compound, theory, calculated Eg(second layer) [eV]
"ZnS₀.₆₈₇₅Te₀.₃₁₂₅/ZnSe interface, strained to ZnSe (001)", HSE06 + spin-orbit coupling, 2.323